- Au2IrLa4Rh in P2/m, no. 10: r2SCAN formation energy from the elements -0.84 eV/atom
- NiPdSc2 in P4/mmm, no. 123, superlattice, 1/1 stacking: SevenNet-l3i5 (machine-learned potential) formation energy from the elements -0.71 eV/atom
- AgIr3O9 in P21/m, no. 11: r2SCAN formation energy from the elements -0.60 eV/atom
- MgPdPtSc in P4mm, no. 99: r2SCAN formation energy from the elements -0.99 eV/atom